crystal	space group	functional	smallest first-neighbour distance of bromine [Å]	d_max from Br to its first coordination shell [Å]
MnBr2	C2/m	rev-vdW-DF2	2.673	2.684